Computed values

| Formula | Space group | Case | Functional | γel [mJ/(mol K²)] |
|---|---|---|---|---|
| In3FeSc3Ge2 | P-62m, no. 189 | - | PBEsol+DMFT | 8.424 |
| Sn4InNi2Au | P-3m1, no. 164 | - | PBEsol+DMFT | 8.368 |
| Co2Ni5SiGe3 | P3m1, no. 156 | - | PBEsol+DMFT | 18.12 |
| NiTi2As | P21/m, no. 11 | - | PBEsol+DMFT | 8.644 |
| Co5Al4 | I4/mmm | - | PBEsol+DMFT | 53.514 |
| Al2RuPt | Fm-3m, no. 225 | on the lattice of PtNiAl2 | PBEsol+DMFT | 2.392 |
| NiBiTe | Pmn21 | (100) surface, 11.9 Å film | PBEsol+DMFT | 6.096 |
| TiFeCoSi | I-4m2 | - | PBEsol+DMFT | 22.944 |
| PbSn3ZnNi2 | Cm, no. 8 | - | PBEsol+DMFT | 6.916 |
| IrNiPd4 | Amm2 | -1.5% biaxial strain in the (001) plane | PBEsol+DMFT | 22.836 |
| CoSi(100) | Pnma, no. 62 | 5.3 Å film | PBEsol+DMFT | 28.40 |
| IrCr | P4/mmm, no. 123 | - | PBEsol+DMFT | 6.074 |
| LiCaRuGa3 | R3m | -0.75% biaxial strain in the (0001) plane | PBEsol+DMFT | 12.180 |
| B19 AuTi | - | -3% biaxial strain in the (100) plane, other dimensions held | PBEsol+DMFT | 13.412 |
| TiSe | Pnma, no. 62 | - | PBEsol+DMFT | 3.198 |
| orthorhombic CrB | - | +2.25% shear strain between [001] and [010] | PBEsol+DMFT | 4.090 |
| ZnV4C2S(11-20) | P-6m2, no. 187 | 4.5 Å film | PBEsol+DMFT | 16.112 |
| TiW2Ta3 | P3m1, no. 156 | - | PBEsol+DMFT | 15.006 |
| TiNbWAl | P4mm | (110) surface, 11.5 Å film | PBEsol+DMFT | 6.348 |
| Fe3V | Fmmm, no. 69 | - | PBEsol+DMFT | 47.24 |
| Ni5FeV2 | Cmmm, no. 65 | - | PBEsol+DMFT | 30.664 |
| Cu5Mo | Cmmm, no. 65 | on the lattice of MoNi5 | PBEsol+DMFT | 16.650 |
| Sn3CoHf2 | Cmmm, no. 65 | - | PBEsol+DMFT | 16.572 |
| PdTa3 | Cmmm, no. 65 | at 4 GPa | PBEsol+DMFT | 8.820 |